Simulation summary

MgCu$_2$SiSe$_2$S$_2$ (Fmm2), Va$_{S}$ by DD-RSH-CAM -> (2+/0) transition level above the valence band 0.87 eV, (2+/0) transition level below the conduction band 2.14 eV, (0/1−) acceptor level above the valence band 2.31 eV, (0/1−) acceptor level below the conduction band 0.70 eV, (1−/2−) double acceptor level above the valence band 2.67 eV, (1−/2−) double acceptor level below the conduction band 0.33 eV
Al$_5$Ag$_6$ (Cm) by r²SCAN -> absorption cross section per unit volume of a small sphere in water from 400 to 700 nm 10 μm²/μm³, absorption cross section per unit volume of a small sphere in water from 700 to 1350 nm 2.2 μm²/μm³
CoMo2S4 (C2/c) by r²SCAN shifted to the HSE06 gap -> calculated excess of the optical onset over the energy gap 0.00 eV, energy at which direct absorption first reaches 10 per micrometre 1.06 eV, optical absorption coefficient for vertical transitions at a wavelength of 589 nm 26 per μm, maximum theoretical PV efficiency for a 0.5-micrometer-thick absorber (direct absorption only) 31.6 %
Bi$_3$PbIn$_4$ (I4/mcm) by r²SCAN+rVV10 -> In 5s PDOS per atom integrated over occupied states 1.4, normalized first moment of the occupied In 5s projected density of states about E$_F$ -4.50 eV, In 5p PDOS per atom integrated over occupied states 1.6, Pb 6s PDOS per atom integrated over occupied states 1.8, normalized first moment of the occupied Pb 6s projected density of states about E$_F$ -7.96 eV, Pb 6p PDOS per atom integrated over occupied states 2.0
Zn$_2$Cu$_2$Ca$_3$As$_4$ (P$\bar{3}$m1) by r²SCAN -> average electron effective mass 0.20 mₑ
CsMgAlF6 (Imma) by r²SCAN -> average electron effective mass 0.49 mₑ
RbI (100) grown on BiOI (001) by r²SCAN+rVV10 with HSE06 band edges -> valence band step from BiOI to RbI 1.08 eV
C$_{28}$H$_{34}$N$_4$O$_2$ (P$\bar{1}$) by r²SCAN+rVV10 -> mean C Bader volume 9.5 Å³, mean H Bader volume 6.1 Å³, mean O Bader volume 16.9 Å³, mean N Bader volume 12.7 Å³
NiCoTi$_4$P$_2$ (Pm) by r²SCAN -> unscreened Drude plasma frequency ħω_p 3.11 eV, unscreened plasma energy (minimum over polarisation directions) 2.27 eV, energy of the lowest plasmon mode 18.99 eV, fraction of incident sunlight absorbed by an opaque specimen 44 %, visible light transmission (VLT) through a 10 nm film 23 %, width of the hyperbolic region 0.00 eV
HfSrGeO$_5$ (C2/c), temperature: 300 by Boltzmann equation in PET-MAD, on a structure that the potential relaxed and DFT didn't -> average κ$_L$ at room temperature (MLIP, BTE) 2.54 W/(m·K), lattice thermal conductivity (LTC) along the highest-LTC direction, MLFF-based BTE, 300 K 3.13 W/(m·K), lowest directional lattice thermal conductivity at room temperature from the Boltzmann transport equation with a machine-learning interatomic potential 1.95 W/(m·K), ratio of κ$_L$ along the most conductive direction to that along the least conductive at room temperature (Boltzmann transport, ML interatomic potential) 1.60, directionally averaged lattice thermal conductivity κ$_L$ of the isotopically pure crystal at room temperature from the phonon BTE with an ML potential 2.54 W/(m·K), average phonon linewidth as a percentage of frequency at room temperature from a BTE calculation with a machine learning potential (MLP) 3.23 %
AlGaAsSb (Pmm2), -1% biaxial strain parallel to (001) by PBEsol -> softest optical mode frequency at q = 0 (negative if unstable) 61.58 1/cm, Tr(κ$_L$)/3 at room temperature 29.81 W/(m·K), isotropic average of the lattice thermal conductivity tensor at room temperature in the absence of isotopic disorder 30.28 W/(m·K)
In$_4$Y$_3$Sr (P4/mmm) by r²SCAN -> mean Bader effective charge Q$_B$ of Sr 1.23 e, mean Bader effective charge Q$_B$ of Y 1.43 e, mean Bader effective charge Q$_B$ of In -1.38 e
h-BN (P6$_3$/mmc), nearest-neighbor Be$_{B}$–H$_{i}$ pair by r²SCAN -> (0/2−) transition level above the valence band 3.63 eV
Sn$_2$AgSb$_3$ (Cc) by r²SCAN+rVV10 -> average vacancy-set energy 0.79 eV
Al$_4$Fe$_5$V (P4/mmm) by r²SCAN -> reflectance (λ = 450 nm) 52 %, reflectance (λ = 550 nm) 53 %, reflectance (λ = 633 nm) 54 %, reflectance (λ = 650 nm) 54 %
Au$_2$Pd$_3$Sc (Cmmm) by r²SCAN -> shortest Pd–Au bond length 2.81 angstrom, shortest Sc–Pd bond length 2.81 angstrom
AuNb2Se6 (C2/m) by r²SCAN+rVV10 -> E$_f$ -0.69 eV/atom
P42/mnm GeO2(100) on P21/c SrNb2O6(101) by r²SCAN+rVV10 -> work per unit area to separate the interface into two free surfaces 0.912 J m-2, shortest distance across the interface 1.87 angstrom, interfacial dipole energy 1.37 eV
CdMg$_5$S$_6$ (C2/m) by r²SCAN -> softest optical mode frequency at q = 0 (negative if unstable) 102.8 1/cm, Tr(κ$_L$)/3 at room temperature 4.600 W/(m·K), isotropic average of the lattice thermal conductivity tensor at room temperature in the absence of isotopic disorder 4.660 W/(m·K)
karrooite (MgTi2O5) (Cmcm) by Meep, on r²SCAN+U with the gap of HSE06 -> 365 nm extinction ratio as a wire-grid polarizer 0.1 dB, pass-axis transmittance of the wire grid at 365 nm 96 %
C$_{12}$H$_{17}$ClN$_2$OS (P$\bar{1}$) by HSE06 -> calculated band-gap energy 4.47 eV
ScGe2TaO8 (I-4m2) by r²SCAN -> C$_{11}$ 383 GPa, C$_{12}$ 93.9 GPa, C$_{13}$ 149 GPa, C$_{33}$ 476 GPa, C$_{44}$ 92.6 GPa, C$_{66}$ 45.4 GPa
Ir$_2$Sc$_3$Hf (Fmm2), keeping the HfSc$_3$Co$_2$ lattice by LDA -> density of states within about 0.2 eV of the Fermi energy 1.088 states/eV per atom
Pr7Pt3 (P63mc) by r²SCAN -> bulk modulus B$_0$ 54 GPa